Calculated properties

formula, space group, method, result
La4Si3, I-43d, r2SCAN meta-GGA, number of 5d electrons per lanthanum atom in filled states 2.0; occupied La 5d band center relative to the Fermi level -1.91 eV; number of 4f electrons per lanthanum atom in filled states 0.1; occupied La 4f band center relative to the Fermi level -1.12 eV; number of 3p electrons per silicon atom in filled states 3.0; occupied Si 3p band center relative to the Fermi level -1.41 eV
Nb2Ti5O14, Cmmm, r2SCAN+U, number of 3d electrons per titanium atom in filled states 1.9; occupied Ti 3d band center relative to the Fermi level -5.45 eV; number of 4d electrons per niobium atom in filled states 2.5; occupied Nb 4d band center relative to the Fermi level -6.59 eV; number of 2p electrons per oxygen atom in filled states 4.9; occupied O 2p band center relative to the Fermi level -5.32 eV
SnPd9Sc2, P4/mmm, r2SCAN meta-GGA, number of 3d electrons per scandium atom in filled states 1.7; occupied Sc 3d band center relative to the Fermi level -2.54 eV; number of 4d electrons per palladium atom in filled states 9.3; occupied Pd 4d band center relative to the Fermi level -2.71 eV; number of 5s electrons per tin atom in filled states 1.4; occupied Sn 5s band center relative to the Fermi level -7.50 eV
CrWNb2, P4/mmm, r2SCAN meta-GGA, number of 4d electrons per niobium atom in filled states 4.2; occupied Nb 4d band center relative to the Fermi level -2.18 eV; number of 5d electrons per tungsten atom in filled states 5.0; occupied W 5d band center relative to the Fermi level -2.15 eV; number of 3d electrons per chromium atom in filled states 5.1; occupied Cr 3d band center relative to the Fermi level -1.58 eV